DFT results

formula; space group; system; method; result; expt.
rhombohedral AlO3Ti; R-3, #148; +1.5% equibiaxial strain in (0001); PBEsol+DMFT; Sommerfeld coefficient 27.620 mJ/(mol K²); -
orthorhombic Ga3SiY3; Imm2, #44; -; r2SCAN meta-GGA; "energy above hull (E_hull) 33 meV atom⁻¹; energy of cohesion 4.44 eV atom⁻¹; total density of states (TDOS) at EF 0.44 per eV per atom; band-structure Sommerfeld coefficient γ_band 7.28 mJ/(mol K²); crystal density 5.42 g cm⁻³"; -
rhombohedral GaNSc2; R-3m, #166; -; r2SCAN meta-GGA; "energy above hull (E_hull) 86 meV atom⁻¹; energy of cohesion 5.27 eV atom⁻¹; total density of states (TDOS) at EF 0.46 per eV per atom; band-structure Sommerfeld coefficient γ_band 4.36 mJ/(mol K²); crystal density 4.61 g cm⁻³"; -
orthorhombic O8SiSn2Zr; Cmm2, #35; -; GGA-PBEsol; "frequency of the lowest Γ-point optical mode (negative values denote imaginary frequencies) 102.4 cm^-1; mean electronic dielectric constant ε∞ 4.543; direction-averaged CLTE at room temperature 3.576 ppm/°C; Grüneisen parameter at room temperature 0.847; constant-pressure heat capacity at room temperature 218.5 J/(mol K); entropy at 298.15 K 195.6 J/(mol K)"; -
tetragonal AuNbRhZn; P4mm, #99; -; r2SCAN meta-GGA; "energy above hull (E_hull) 25 meV atom⁻¹; energy of cohesion 4.57 eV atom⁻¹; total density of states (TDOS) at EF 0.41 per eV per atom; band-structure Sommerfeld coefficient γ_band 3.84 mJ/(mol K²); crystal density 12.29 g cm⁻³; formation energy with SOC -0.386 eV atom⁻¹"; -
tetragonal Co2Ir9Ru; P4/mmm, #123; -; r2SCAN meta-GGA; "energy above hull (E_hull) 26 meV atom⁻¹; energy of cohesion 6.65 eV atom⁻¹; total density of states (TDOS) at EF 0.86 per eV per atom; band-structure Sommerfeld coefficient γ_band 24.5 mJ/(mol K²); crystal density 19.68 g cm⁻³; formation energy with SOC -0.006 eV atom⁻¹"; -
orthorhombic BiIO4; Pca2_1, #29; -; r2SCAN+rVV10; "phonon contribution to the entropy (T = 50 K) 18.0 J/(mol K); phonon contribution to the entropy (T = 100 K) 50.4 J/(mol K); phonon contribution to the entropy (T = 200 K) 108.0 J/(mol K); phonon contribution to the entropy (T = 298 K) 153.0 J/(mol K); phonon contribution to the entropy (T = 600 K) 245.4 J/(mol K); phonon contribution to the entropy (T = 1000 K) 318.6 J/(mol K)"; -
monoclinic Ca2MgO6Sb; P2_1/c, #14; -; r2SCAN meta-GGA; "phonon contribution to the entropy (T = 50 K) 10 J/(mol K); phonon contribution to the entropy (T = 100 K) 48 J/(mol K); phonon contribution to the entropy (T = 200 K) 135 J/(mol K); phonon contribution to the entropy (T = 298 K) 209 J/(mol K); phonon contribution to the entropy (T = 600 K) 363 J/(mol K); phonon contribution to the entropy (T = 1000 K) 486 J/(mol K)"; -
Ti6C3S2; C2/m; -; PBEsol+DMFT; Sommerfeld coefficient 12.66 mJ/(mol K²); -
orthorhombic Mo2S8SnV; Imm2, #44; -; PBEsol+DMFT; Sommerfeld coefficient 32.22 mJ/(mol K²); -
tetragonal GeTe4Y5; I4/m, #87; -; r2SCAN+rVV10; "energy above hull (E_hull) 13 meV atom⁻¹; energy of cohesion 5.12 eV atom⁻¹; total density of states (TDOS) at EF 0.46 per eV per atom; band-structure Sommerfeld coefficient γ_band 10.8 mJ/(mol K²); crystal density 6.03 g cm⁻³; formation energy with SOC -1.533 eV atom⁻¹"; -
Ba3Sr3NbO8; R-3m; -; r2SCAN meta-GGA; "energy above hull (E_hull) 90 meV atom⁻¹; energy of cohesion 5.59 eV atom⁻¹; total density of states (TDOS) at EF 0.21 per eV per atom; band-structure Sommerfeld coefficient γ_band 7.5 mJ/(mol K²); crystal density 5.20 g cm⁻³"; -
trigonal CuO6SbTe; P-31c, #163; -; r2SCAN+U; "energy above hull (E_hull) 104 meV atom⁻¹; total density of states (TDOS) at EF 0.05 per eV per atom; band-structure Sommerfeld coefficient γ_band 1.08 mJ/(mol K²); crystal density 6.11 g cm⁻³; formation energy with SOC -1.148 eV atom⁻¹"; -
monoclinic Al3CoO6; Pc, #7; -; r2SCAN, harmonic; "first phonon band gap edge ratio from r2SCAN (upper/lower, 1 when there is no gap) 1; zero-point energy (r2SCAN) 91.8 meV atom⁻¹; entropy of lattice vibrations at 298 K at the r2SCAN level 105 J/(mol K)"; -
hcp Hf; P6_3/mmc, #194; -; Eliashberg theory (on r2SCAN's linear response, with PBEsol's spin-orbit correction); "r2SCAN electronic specific heat coefficient γ, including any spin-orbit correction 2.16 mJ/(mol K²); r2SCAN superconducting critical temperature from the anisotropic Eliashberg equations with any spin–orbit coupling (SOC) correction applied 0.2 K; electron-phonon mass enhancement parameter λ 0.39; isotropic Eliashberg Tc 0.2 K; defect-free London length λL calculated with r2SCAN, including the spin-orbit correction if any 57 nm; intrinsic coherence length ξ0 (r²SCAN, SOC-corrected where applicable) 2604 nm"; Sommerfeld coefficient 2.16 mJ/(mol K²) (hex), electron–phonon coupling constant 0.34 (by McMillan's formula, from Tc and Debye temperature, mu* = 0.13), superconducting temperature 0.13 K (crystalline bulk element, uncharged)
tetragonal CoLaOP; P4/nmm, #129; (1 0 0) face, 7.8 Å thick film; PBEsol+DMFT; Sommerfeld coefficient 5.132 mJ/(mol K²); -